Crystal  Space group  Method  Remark  Result
La₃YIn₁₂  P4/mmm, no. 123  DFT-r2SCAN  -  reflectance (450 nm) 69 %; reflectance (550 nm) 74 %; reflectance (633 nm) 74 %; reflectance (650 nm) 74 %
YCoRuGe₂  I4̄m2, no. 119  MACE-MPA-0 (machine-learned potential)  without LO-TO splitting  top optical phonon 274 cm-1
Mg2Ge5ZnO8  P4mm  r2SCAN0  -  calculated smallest direct gap 2.888 eV
Ti₆GaSb  Pm3̄, no. 200  DFT-r2SCAN  -  net moment 0.00 μB/atom